Calculated properties

When cubic HgLiN (F-43m) is calculated with DFT-LDA, the lowest optical phonon at the zone centre (negative if imaginary) is 147.3 cm⁻¹.

We ran r2SCAN meta-GGA on hexagonal SrLiPO4 and found that its formation energy is -2.90 eV per atom.

We ran r2SCAN meta-GGA on Cs2TlInF6 (Fm-3m) and found that its density is 5.49 g/cm³, its energy above competing phases is -8 meV/atom and its cohesive energy is 3.88 eV/atom.

We ran at 0 K, r²SCAN on orthorhombic Na3POS3 (Cmc2_1) and found that its largest clamped Pockels coefficient r is 1.58 pm/V, its largest clamped n³r over the permittivity along the field is 1.07 pm/V and its clamped n³r in the best direction is 9.2 pm/V.

When rhombohedral LuOBr (R-3m) is calculated with r²SCAN+D4, the density is 7.54 g/cm³ and the energy above competing phases is -75 meV/atom.

When monoclinic KSeO2F (P2_1/m) is calculated with HSE06 hybrid DFT, the computed band gap is 4.78 eV.

When KTaW2O9 (Cm) is calculated with r2SCAN meta-GGA, the volume is 14.4 Å³ per atom.

When trigonal Al3GdGe (P3m1) is calculated with r2SCAN meta-GGA, the density is 4.74 g/cm³, the energy above competing phases is 144 meV/atom, the cohesive energy is 4.01 eV/atom and the states at Fermi level is 0.22 per eV per atom.

When trigonal Al2InP2As (P3m1) is calculated with PET-MAD-S 1.6 (machine-learned potential), the volume is 23.0 Å³ per atom.

We ran r²SCAN+rVV10 on orthorhombic Rh3YSi2 (Cccm) and found that its density is 8.05 g/cm³, its energy above competing phases is 17 meV/atom, its cohesive energy is 6.35 eV/atom and its states at Fermi level is 0.21 per eV per atom.

When a two-dimensional crystal of rhombohedral Sn3SSe5 (R3) (1L nanosheet) is calculated with PET-MAD-S 1.6+D3(BJ) (machine-learned potential), the cleavage energy is 0.30 J/m².

When rhombohedral In4ZnSeS4 (R3m) is calculated with r²SCAN+rVV10, the mean electron effective mass is 0.20 electron masses.

We ran r²SCAN+rVV10 on hexagonal Tc2W2NaK3O12 (P6_3/mmc) and found that its largest atomic moment is 1.26 μB, its magnetisation is 0.00 T and its lead of parallel spins over the best other order is -189 meV per magnetic atom.

When TiRuAl (I4mm) is calculated with MACE-MPA-0 (machine-learned potential), the formation energy is -0.64 eV per atom.

We ran r2SCAN meta-GGA on monoclinic BiTa3N4O4 (Cm) (remark: doubtful) and found that its hole mass (harmonic mean over directions) is 1.161 m_e.

When tetragonal LaB2C2 (I4/mcm) is calculated with r²SCAN, quasi-harmonic to first order, the mean linear thermal expansion at 300 K by r2SCAN is 4.9 10⁻⁶/K, the mean linear thermal expansion from 300 to 1000 K by r2SCAN is 6.3 10⁻⁶/K, the mean Grüneisen parameter at 300 K by r2SCAN is 1.09, the thermal expansion along a at 300 K by r2SCAN is 1.4 10⁻⁶/K, the thermal expansion along b at 300 K by r2SCAN is 1.4 10⁻⁶/K and the thermal expansion along c at 300 K by r2SCAN is 11.9 10⁻⁶/K.

When tetragonal MnNa3NH2 (P4/nmm) is calculated with r²SCAN+rVV10, the density is 2.40 g/cm³, the energy above competing phases is 86 meV/atom and the cohesive energy is 2.61 eV/atom.

When tetragonal ReWNbC (P4/nmm) is calculated with r2SCAN meta-GGA, the density is 14.77 g/cm³, the energy above competing phases is -28 meV/atom, the cohesive energy is 7.76 eV/atom and the states at Fermi level is 0.33 per eV per atom.

When cubic Sn2Pd3NiGd2 (Pn-3m) is calculated with r2SCAN meta-GGA, the volume is 19.0 Å³ per atom.

When monoclinic TiMgAg2S4 (C2/m) is calculated with r2SCAN meta-GGA, the density is 4.12 g/cm³, the energy above competing phases is 57 meV/atom and the cohesive energy is 3.96 eV/atom.

When TaNb2O3 (P4/mmm) (compare: mixture) is calculated with GGA-PBEsol, the volume in PBEsol is 12.26 Å³ per atom and the formation energy in PBEsol is -2.106 eV per atom.

When 200 °C-grown CuBr + 10% CuI alloy (anion share 0.75, Li dopant at 10^17.9 atoms/cm³) is calculated with VASP (PBEsol with hybrid band edges), the log10 of the holes per cm³ is 15.98, the acceptor level is 0.229 eV, the log10 of the compensating charge per cm³ is 18.67 and the supersaturation is -0.374 eV.

We ran WC on tetragonal ZnAlRh2 (P4/mmm) and found that its density of states within about 0.4 eV of the Fermi level is 0.324 states/eV per atom.

When α-ThC2 is calculated with r²SCAN+rVV10, the net magnetic moment is 0.00 μB per atom.